First-principles data

Within r2SCAN+rVV10 shifted to the HSE06 gap, SrHTe (space group R3m, #160) is found to have a refractive index at long wavelengths of 2.36, an electronic permittivity of 5.55, a refractive index at 589 nm of 2.52, a birefringence at long wavelengths of 0.060, a birefringence at 589 nm of 0.075 and a Abbe number of 11. Within r2SCAN+rVV10 and r2SCAN, PdBa6Se5 (space group C2/m, #12) is found to have a strongest infrared line of 112 cm-1, a strongest infrared line's intensity of 428 km/mol, a total infrared intensity of 2173 km/mol and a highest polar longitudinal frequency of 168 cm-1. Within DFT (r2SCAN), half-Heusler ZrCoSb (space group F-43m) is found to have a vibrational free energy (50 K) of 34 meV/atom, a vibrational free energy (100 K) of 32 meV/atom, a vibrational free energy (200 K) of 16 meV/atom, a vibrational free energy (298 K) of -10 meV/atom, a vibrational free energy (600 K) of -133 meV/atom and a vibrational free energy (1000 K) of -356 meV/atom. tungsten triselenide (WSe3) (space group Im-3, #204) was studied in vdW-DF3-opt2, where its volume equals 22.3 Å³/atom. MnPO4F (space group P-1, #2) (absolute temperature 600 K) was studied in r2SCAN+U, where its lattice thermal conductivity (a) equals 5.5 W/(m K), its lattice thermal conductivity (b) equals 6.0 W/(m K) and its lattice thermal conductivity (c) equals 6.7 W/(m K). Within r2SCAN+U, Ba3UZr2O9 (space group P-3m1) is found to have a mean electron effective mass of 0.76 m_e. Ti3SbO2 (space group P-3m1, #164) was studied in OFR2, where its volume equals 12.7 Å³/atom. Ba3IrC3N3 (space group P6_3/m, #176) was studied in r2SCAN+SOC (remark: The undoped crystal's own electrons and holes change the coefficient by 10 μV/K or more up to 10¹⁸ per cm³ at 600 K and up to 10¹⁹ at 900 K, and the second set's often at heavier doping and lower temperature too. Those values, of which some even have their sign reversed, hang on the gap, and on giving electrons and holes the same relaxation time. r2SCAN usually makes a gap too narrow. HSE06 gives these bands a gap of 1.15 eV), where its undoped carriers of each sign (600 K) equals 2e+17 per cm³ and its undoped carriers of each sign (900 K) equals 3.3e+18 per cm³. The (10-11) surface of Sr3Au2 (space group R-3) (ending in Au over Sr) was studied in DFT (r2SCAN), where its tensile surface stress averaged over directions equals 0.1 N/m. In4Cu3Sr8N5 (space group Immm, #71) was studied in DFT (r2SCAN), where its nearest neighbours (Cu–N) equals 1.87 Å, its nearest neighbours (Sr–N) equals 2.52 Å and its nearest neighbours (In–In) equals 3.09 Å. cesium hexafluoroscandate (Cs3ScF6) (space group P4/mnc, #128) was studied in DFT (r2SCAN), where its nearest neighbours (Sc–F) equals 2.02 Å and its nearest neighbours (Cs–F) equals 2.88 Å. Zn4Ni2Ti5 (space group Pbam, #55) was studied in DFT (r2SCAN), where its mean Bader basin volume (Ti) equals 11.3 Å³, its mean Bader basin volume (Ni) equals 16.4 Å³ and its mean Bader basin volume (Zn) equals 17.7 Å³. Within DFT (LDA), Sn5Ge3O8 (space group P4mm, #99) ((001) biaxial strain, ε = -0.75%) (remark: doubtful: the gap is so narrow that the bands may be crossed or inverted) is found to have a calculated band gap of 0.12 eV. Within hybrid DFT (HSE06), S on P's site next to a vacancy of P in zinc-blende GaP (space group F-43m) (remark: the host may rearrange around S_P–v_P(0); S_P–v_P can rearrange into a lower defect) is found to have a metastable transition level above valence band (+1/0) of 0.67 eV and a metastable transition level below conduction band (+1/0) of 1.57 eV. RuNa2O3 (space group C2/c, #15) was studied in DFT (r2SCAN), where its electron mass (along b) equals 15 m_e and its electron mass (at 5° from [10−1]) equals 18 m_e. Within r2SCAN+rVV10, YLa5P6 (space group C2/m, #12) is found to have a shear modulus of 50.1 GPa, a Young's modulus of 124 GPa, a Poisson ratio of 0.24, a density of 4.99 g/cm³, a hydrostatic bulk modulus of 79.6 GPa and a universal anisotropy index of 0.60. defect chalcopyrite manganese gallium selenide was studied in derived from displacements and Berry phases for the dielectric response (r2SCAN), where its mean frequency of the polar vibrations equals 169 cm⁻¹. Within DFT (r2SCAN), CuAu-type IrNb is found to have a field gradient Vzz (Nb) of -0.89 ×10²¹ V/m², a field gradient's asymmetry (Nb) of 0.00, a quadrupole coupling size (Nb) of 6.89 MHz and a highest NQR line (Nb) of 1.15 MHz. Within DFT (r2SCAN), VTa2 (space group I4/mmm) is found to have a volume of 16.5 Å³/atom. Within r2SCAN+rVV10, Bi2Ag2CaSr (space group P3m1, #156) is found to have a field gradient Vzz (Sr) of 0.64 ×10²¹ V/m², a field gradient's asymmetry (Sr) of 0.00, a quadrupole coupling size (Sr) of 4.73 MHz, a highest NQR line (Sr) of 0.788 MHz, a field gradient Vzz (Ca) of 0.48 ×10²¹ V/m² and a field gradient's asymmetry (Ca) of 0.00. AgCr(SeO3)2 (space group Pna21) was studied in hybrid DFT (HSE06), where its sizes of the largest moments within atomic spheres (Cr) equals 2.46 μB. Within r2SCAN+SOC, Ga2Se2S (space group Cc) is found to have a undoped conductivity over relaxation time (best conducting, 900 K) of 0.00047 ×10¹⁸ per Ω m s, a undoped conductivity over relaxation time (second, 900 K) of 0.00028 ×10¹⁸ per Ω m s and a undoped conductivity over relaxation time (third, 900 K) of 0.00022 ×10¹⁸ per Ω m s. Ca3In2Ga (space group P-3m1) was studied in DFT (r2SCAN), where its plasma frequency equals 6.16 eV, its rms Fermi velocity equals 9.53 ×10⁵ m/s, its resistivity times mean free path equals 12.6 ×10⁻¹⁶ Ω m², its lowest plasma frequency equals 6.14 eV, its highest plasma frequency equals 6.17 eV and its resistivity times mean free path along best axis equals 12.6 ×10⁻¹⁶ Ω m². Within spin-polarised G₀W₀@HSE06 (with r2SCAN+U's spin-orbit coupling added), Mo2CuF8 (space group P2/m, #10) (start: HSE06) is found to have a band gap by G0W0 from HSE06 with spin-orbit coupling of 4.67 eV, a splitting of the conduction edge between the spins by G0W0 from HSE06 with spin-orbit coupling of 1.04 eV and a margin from the conduction edge up to the lowest empty d level by G0W0 from HSE06 with spin-orbit coupling of 0.00 eV. Within hybrid DFT (HSE06), barium hexafluorozirconate (BaZrF6) (space group Fm-3m, #225) (-2.25% (110) biaxial strain, out-of-plane dimension fixed) is found to have a calculated smallest direct gap of 9.269 eV, a median energy of the optical transitions of 14.92 eV, an energy relative to the unstrained cell of 9.556 meV/atom and a mean in-plane stress, positive in tension of -2.521 GPa. Within DFT (r2SCAN), Pd3Ge (space group Pnma, #62) is found to have a unscreened plasma energy of free electrons of 2.51 eV, a least unscreened plasma energy over polarisations of 2.39 eV, a plasmonic quality −ε1/ε2 at 633 nm of 0.16, a sunlight absorbed by an opaque piece of 40 %, a daylight through a 10 nm film of 23 % and a width of hyperbolic range of 0.00 eV. PdSi on GaP(001) was studied in r2SCAN with HSE06 band edges (remark: this method failed a lab check: a barrier's change between two contacts on one III–V crystal; this method failed a lab check: a barrier's change between two nitrides or other such compounds on Si or Ge), where its electron barrier equals 1.38 eV and its hole barrier equals 0.86 eV. As 3d5/2 core electrons in rhombohedral arsenic(III) telluride was studied in hybrid DFT (HSE06), where its binding energy from the valence band top equals 41.31 eV. Within WC, Al5Nb12SiC6 (space group P-62m, #189) (remark: doubtful: it includes the strain energy of another functional's geometry) is found to have an energy of mixing from Nb2AlC and Nb2SiC in the P63/mmc structure of 5.259 meV/atom. Within DFT-PBEsol, Ni8Pd2CoMn (space group P-1, #2) ((001) biaxial strain, ε = +1.6%) is found to have a volume of 11.6 Å³/atom. OsRaF6 (space group R-3m, #166) was studied in r2SCAN shifted to the HSE06 gap, where its calculated onset above band gap equals 0.08 eV, its onset of direct absorption at 10 per μm equals 6.72 eV, its direct absorption at 589 nm equals 0.00 per μm and its efficiency of an ideal solar cell 0.5 μm thick by direct absorption equals 4.1 %. Zr3HfBN3 (space group Pm-3m, #221) was studied in DFT (r2SCAN), where its bulk modulus equals 239 GPa.